First-principles data

| Formula | Symmetry | Method | Result |
|---|---|---|---|
| silver cadmium titanium sulfide (Ag<sub>2</sub>CdTiS<sub>4</sub>) | I-42m | r²SCAN | electrons per atom (filled shells, S 3p) 4.9; band centre from the valence band top (filled shells, S 3p) -2.85 eV |
| strontium silver gold nitride (Sr<sub>6</sub>AgAu<sub>2</sub>N) | P2<sub>1</sub>/c | r²SCAN | electrons per atom (filled shells, Ag 4d) 9.9; band centre from the Fermi level (filled shells, Ag 4d) -5.13 eV; electrons per atom (filled shells, Au 5d) 9.9; band centre from the Fermi level (filled shells, Au 5d) -4.55 eV; electrons per atom (filled shells, N 2p) 4.9; band centre from the Fermi level (filled shells, N 2p) -2.05 eV |
| C<sub>16</sub>H<sub>22</sub>Br<sub>6</sub>F<sub>2</sub>N<sub>2</sub>Sn | P-1 | r2SCAN+rVV10 | electrons per atom (filled shells, N 2p) 3.5; band centre from the valence band top (filled shells, N 2p) -7.44 eV; electrons per atom (filled shells, H 1s) 0.6; band centre from the valence band top (filled shells, H 1s) -5.54 eV; electrons per atom (filled shells, Sn 5s) 1.2; band centre from the valence band top (filled shells, Sn 5s) -7.30 eV |
| manganese cobalt antimonide (MnCoSb) | P4/nmm | r²SCAN | electrons per atom (filled shells, Mn 3d) 5.6; band centre from the Fermi level (filled shells, Mn 3d) -2.94 eV; electrons per atom (filled shells, Co 3d) 8.0; band centre from the Fermi level (filled shells, Co 3d) -2.02 eV; electrons per atom (filled shells, Sb 5s) 1.7; band centre from the Fermi level (filled shells, Sb 5s) -10.13 eV |
| sodium protactinium telluride (Na<sub>5</sub>PaTe<sub>5</sub>) | C2/m | r2SCAN+rVV10 | electrons per atom (filled shells, Pa 6d) 2.8; electrons per atom (filled shells, Pa 5f) 1.7; band centre from the valence band top (filled shells, Pa 5f) -0.85 eV; electrons per atom (filled shells, Te 5s) 1.7; band centre from the valence band top (filled shells, Te 5s) -9.84 eV; electrons per atom (filled shells, Te 5p) 4.8 |
| CrMnIrAl intermetallic | F-43m | r²SCAN | electrons per atom (filled shells, Al 3p) 2.5; band centre from the Fermi level (filled shells, Al 3p) -3.86 eV |
| Fe<sub>3</sub>Pd<sub>6</sub>Al intermetallic | P2<sub>1</sub>/m | r²SCAN | electrons per atom (filled shells, Fe 3d) 6.5; band centre from the Fermi level (filled shells, Fe 3d) -3.52 eV; electrons per atom (filled shells, Pd 4d) 9.3; band centre from the Fermi level (filled shells, Pd 4d) -3.34 eV; electrons per atom (filled shells, Al 3p) 2.1; band centre from the Fermi level (filled shells, Al 3p) -3.99 eV |
| calcium tin fluoride (CaSn<sub>2</sub>F<sub>6</sub>) | C2/c | r²SCAN | electrons per atom (filled shells, Sn 5s) 1.6; band centre from the valence band top (filled shells, Sn 5s) -3.50 eV; electrons per atom (filled shells, Sn 5p) 0.9; band centre from the valence band top (filled shells, Sn 5p) -3.50 eV; electrons per atom (filled shells, F 2p) 5.7; band centre from the valence band top (filled shells, F 2p) -4.11 eV |
| C<sub>30</sub>H<sub>34</sub>Co<sub>2</sub>N<sub>4</sub>O<sub>8</sub> | P-1 | r2SCAN+rVV10 | electrons per atom (filled shells, C 2p) 2.7; band centre from the valence band top (filled shells, C 2p) -5.68 eV; electrons per atom (filled shells, O 2p) 4.7; band centre from the valence band top (filled shells, O 2p) -4.57 eV |
| Y<sub>2</sub>Pt<sub>2</sub>Bi intermetallic | P4/mbm | r²SCAN | electrons per atom (filled shells, Y 4d) 2.0; band centre from the Fermi level (filled shells, Y 4d) -2.95 eV; electrons per atom (filled shells, Pt 5d) 9.1; band centre from the Fermi level (filled shells, Pt 5d) -3.28 eV; electrons per atom (filled shells, Bi 6s) 1.7; band centre from the Fermi level (filled shells, Bi 6s) -11.26 eV |
| Y2NbRuSi2 | P-4m2 | r²SCAN | electrons per atom (filled shells, Si 3p) 3.0; band centre from the Fermi level (filled shells, Si 3p) -2.90 eV |
| cesium barium uranium oxide (CsBa<sub>2</sub>UO<sub>5</sub>) | Immm | r2SCAN+U | electrons per atom (filled shells, U 5f) 2.6; band centre from the valence band top (filled shells, U 5f) -1.51 eV; electrons per atom (filled shells, O 2p) 4.9; band centre from the valence band top (filled shells, O 2p) -2.63 eV |
| zirconium rhodium silicide (Zr<sub>2</sub>RhSi) | Pmc2<sub>1</sub> | r²SCAN | electrons per atom (filled shells, Zr 4d) 3.0; band centre from the Fermi level (filled shells, Zr 4d) -2.35 eV; electrons per atom (filled shells, Rh 4d) 8.3; band centre from the Fermi level (filled shells, Rh 4d) -3.22 eV; electrons per atom (filled shells, Si 3p) 3.1; band centre from the Fermi level (filled shells, Si 3p) -3.13 eV |
| Ba(N3)Cl | P21/m | r²SCAN | electrons per atom (filled shells, Ba 5p) 6.0; band centre from the valence band top (filled shells, Ba 5p) -10.95 eV; electrons per atom (filled shells, N 2p) 3.3; band centre from the valence band top (filled shells, N 2p) -3.94 eV; electrons per atom (filled shells, Cl 3p) 5.8; band centre from the valence band top (filled shells, Cl 3p) -1.56 eV |
| La4P3Te | P63/mmc | r2SCAN+rVV10 | electrons per atom (filled shells, La 5d) 2.0; electrons per atom (filled shells, La 4f) 0.2; band centre from the Fermi level (filled shells, La 4f) -2.26 eV; electrons per atom (filled shells, P 3p) 3.8; band centre from the Fermi level (filled shells, P 3p) -2.42 eV; electrons per atom (filled shells, Te 5s) 1.6 |
| CsCo2AsBr8 | R-3 | r2SCAN+U+rVV10 | electrons per atom (filled shells, Cs 5p) 6.0; band centre from the valence band top (filled shells, Cs 5p) -6.76 eV; electrons per atom (filled shells, Co 3d) 7.3; band centre from the valence band top (filled shells, Co 3d) -3.48 eV; electrons per atom (filled shells, As 4s) 2.0; band centre from the valence band top (filled shells, As 4s) -9.80 eV |
| strontium neptunium arsenide (SrNpAs<sub>2</sub>) | R-3m | r2SCAN+rVV10 | electrons per atom (filled shells, Np 6d) 2.3; electrons per atom (filled shells, Np 5f) 4.0; band centre from the Fermi level (filled shells, Np 5f) -0.63 eV; electrons per atom (filled shells, As 4s) 1.6; band centre from the Fermi level (filled shells, As 4s) -9.50 eV; electrons per atom (filled shells, As 4p) 4.0 |
| ScMgGa<sub>4</sub> intermetallic | Immm | r²SCAN | electrons per atom (filled shells, Sc 3d) 2.0; band centre from the Fermi level (filled shells, Sc 3d) -1.84 eV; electrons per atom (filled shells, Ga 4s) 1.1; band centre from the Fermi level (filled shells, Ga 4s) -7.07 eV; electrons per atom (filled shells, Ga 4p) 2.4; band centre from the Fermi level (filled shells, Ga 4p) -3.77 eV |
| MnCu<sub>6</sub>Au<sub>12</sub> intermetallic | R-3 | r²SCAN | electrons per atom (filled shells, Mn 3d) 5.4; band centre from the Fermi level (filled shells, Mn 3d) -3.59 eV; electrons per atom (filled shells, Cu 3d) 9.8; band centre from the Fermi level (filled shells, Cu 3d) -2.40 eV; electrons per atom (filled shells, Au 5d) 9.7; band centre from the Fermi level (filled shells, Au 5d) -4.73 eV |
| C<sub>9</sub>H<sub>11</sub>Cl<sub>2</sub>NO<sub>2</sub> | C2/m | r2SCAN+rVV10 | electrons per atom (filled shells, N 2p) 3.8; band centre from the valence band top (filled shells, N 2p) -5.28 eV; electrons per atom (filled shells, Cl 3p) 5.1; band centre from the valence band top (filled shells, Cl 3p) -2.46 eV |
| Ca<sub>2</sub>CuZn<sub>3</sub>Al<sub>4</sub> intermetallic | P-4m2 | r²SCAN | electrons per atom (filled shells, Cu 3d) 9.7; band centre from the Fermi level (filled shells, Cu 3d) -3.29 eV; electrons per atom (filled shells, Zn 3d) 9.9; band centre from the Fermi level (filled shells, Zn 3d) -7.63 eV; electrons per atom (filled shells, Al 3p) 3.0; band centre from the Fermi level (filled shells, Al 3p) -2.64 eV |
| C5H6CoO4 | P2/c | r2SCAN+rVV10 | electrons per atom (filled shells, O 2p) 4.8; band centre from the valence band top (filled shells, O 2p) -4.73 eV |
| Pd6InSn | P4/mmm | r²SCAN | electrons per atom (filled shells, Sn 5s) 1.4; band centre from the Fermi level (filled shells, Sn 5s) -7.53 eV; electrons per atom (filled shells, Sn 5p) 2.3; band centre from the Fermi level (filled shells, Sn 5p) -4.19 eV |
| barium magnesium tantalum oxide (Ba<sub>3</sub>MgTa<sub>2</sub>O<sub>9</sub>) | P-3m1 | r²SCAN | electrons per atom (filled shells, Ba 5p) 5.9; band centre from the valence band top (filled shells, Ba 5p) -10.28 eV; electrons per atom (filled shells, Ta 5d) 2.4; band centre from the valence band top (filled shells, Ta 5d) -3.25 eV; electrons per atom (filled shells, O 2p) 5.1; band centre from the valence band top (filled shells, O 2p) -1.86 eV |
| TlAgBe2Cl6 | C2/c | r²SCAN | electrons per atom (filled shells, Tl 6s) 2.0; band centre from the valence band top (filled shells, Tl 6s) -3.16 eV; electrons per atom (filled shells, Tl 6p) 0.7; electrons per atom (filled shells, Ag 4d) 9.9; band centre from the valence band top (filled shells, Ag 4d) -1.48 eV; electrons per atom (filled shells, Cl 3p) 5.4 |
| BaPt<sub>5</sub>Sn<sub>2</sub> intermetallic | Immm | r²SCAN | electrons per atom (filled shells, Ba 5p) 6.0; band centre from the Fermi level (filled shells, Ba 5p) -13.17 eV; electrons per atom (filled shells, Pt 5d) 9.1; band centre from the Fermi level (filled shells, Pt 5d) -3.18 eV; electrons per atom (filled shells, Sn 5s) 1.5; band centre from the Fermi level (filled shells, Sn 5s) -8.10 eV |
| gamma-Cd(OH)<sub>2</sub> | - | r²SCAN | electrons per atom (filled shells, Cd 4d) 10; band centre from the valence band top (filled shells, Cd 4d) -5.97 eV; electrons per atom (filled shells, O 2p) 5.2; band centre from the valence band top (filled shells, O 2p) -2.68 eV; electrons per atom (filled shells, H 1s) 0.3; band centre from the valence band top (filled shells, H 1s) -5.30 eV |
| 6H-Ba₃NdRu₂O₉ | - | r²SCAN | electrons per atom (filled shells, O 2p) 5.0; band centre from the valence band top (filled shells, O 2p) -3.29 eV |
| Co<sub>3</sub>Pd intermetallic | P6<sub>3</sub>/mmc | r²SCAN | electrons per atom (filled shells, Co 3d) 7.7; band centre from the Fermi level (filled shells, Co 3d) -2.76 eV; electrons per atom (filled shells, Pd 4d) 9.3; band centre from the Fermi level (filled shells, Pd 4d) -3.73 eV |
| cesium sodium thorium bromide (CsNaThBr<sub>6</sub>) | P-31c | r2SCAN+rVV10 | electrons per atom (filled shells, Cs 5p) 6.0; band centre from the valence band top (filled shells, Cs 5p) -6.11 eV; electrons per atom (filled shells, Th 6d) 2.1; electrons per atom (filled shells, Th 5f) 0.6; band centre from the valence band top (filled shells, Th 5f) -0.52 eV; electrons per atom (filled shells, Br 4p) 5.5 |
| LaPd2Bi | Pmmn | r²SCAN | electrons per atom (filled shells, Bi 6s) 1.6; band centre from the Fermi level (filled shells, Bi 6s) -11.45 eV; electrons per atom (filled shells, Bi 6p) 3.4; band centre from the Fermi level (filled shells, Bi 6p) -3.12 eV |
| indium tantalum oxide (InTaO<sub>4</sub>) | Pnc2 | r²SCAN | electrons per atom (filled shells, O 2p) 4.9; band centre from the valence band top (filled shells, O 2p) -2.21 eV |